First-principles data

RaPb2BrF5 (P4/nmm) / r2SCAN shifted to the HSE06 gap / direct absorption edge (α = 1 μm⁻¹): 4.61 eV / calculated absorption onset energy minus bandgap: 0.36 eV / direct absorption edge (α = 10 μm⁻¹): 5.01 eV / α_direct at λ = 589 nm: 0.00 per μm / ideal solar cell efficiency η (thickness L = 0.5 μm, direct absorption): 0.0 %
Na2ZnP2O7 (P42/mnm) / r2SCAN shifted to the HSE06 gap / direct absorption edge (α = 1 μm⁻¹): 6.83 eV / calculated absorption onset energy minus bandgap: 0.72 eV / direct absorption edge (α = 10 μm⁻¹): 7.90 eV / α_direct at λ = 589 nm: 0.00 per μm / ideal solar cell efficiency η (thickness L = 0.5 μm, direct absorption): 0.0 %
AgMnIrCl6 (P-31c) / r2SCAN+U shifted to the HSE06 gap / direct absorption edge (α = 1 μm⁻¹): 3.41 eV / calculated absorption onset energy minus bandgap: 0.13 eV / direct absorption edge (α = 10 μm⁻¹): 3.48 eV / α_direct at λ = 589 nm: 0.00 per μm / ideal solar cell efficiency η (thickness L = 0.5 μm, direct absorption): 1.8 %
K₃NpBr₆ (P2₁/c, monoclinic) / r2SCAN+rVV10 shifted to the HSE06 gap / direct absorption edge (α = 1 μm⁻¹): 4.95 eV / calculated absorption onset energy minus bandgap: 1.15 eV / direct absorption edge (α = 10 μm⁻¹): 5.02 eV / α_direct at λ = 589 nm: 0.00 per μm / ideal solar cell efficiency η (thickness L = 0.5 μm, direct absorption): 0.0 %
Ba₃(UO₂)₂(As₂O₇)(AsO₄)₂ (C2/c, monoclinic) / r2SCAN shifted to the HSE06 gap / direct absorption edge (α = 1 μm⁻¹): 4.57 eV / calculated absorption onset energy minus bandgap: 0.05 eV / direct absorption edge (α = 10 μm⁻¹): 5.01 eV / α_direct at λ = 589 nm: 0.00 per μm / ideal solar cell efficiency η (thickness L = 0.5 μm, direct absorption): 0.0 %
lanthanum(III) molybdate (C2/c, monoclinic) / r2SCAN shifted to the HSE06 gap / direct absorption edge (α = 1 μm⁻¹): 5.17 eV / calculated absorption onset energy minus bandgap: 0.07 eV / direct absorption edge (α = 10 μm⁻¹): 5.31 eV / α_direct at λ = 589 nm: 0.00 per μm / ideal solar cell efficiency η (thickness L = 0.5 μm, direct absorption): 0.0 %
RbPuGe₂Cl₈ (P1̄, triclinic) / r2SCAN+rVV10 shifted to the HSE06 gap / direct absorption edge (α = 1 μm⁻¹): 3.62 eV / calculated absorption onset energy minus bandgap: 0.31 eV / direct absorption edge (α = 10 μm⁻¹): 5.14 eV / α_direct at λ = 589 nm: 0.00 per μm / ideal solar cell efficiency η (thickness L = 0.5 μm, direct absorption): 0.5 %
LiTlThCl₆ (P3̄1c, trigonal) / r2SCAN+rVV10 shifted to the HSE06 gap / direct absorption edge (α = 1 μm⁻¹): 5.62 eV / calculated absorption onset energy minus bandgap: 0.41 eV / direct absorption edge (α = 10 μm⁻¹): 5.87 eV / α_direct at λ = 589 nm: 0.00 per μm / ideal solar cell efficiency η (thickness L = 0.5 μm, direct absorption): 0.0 %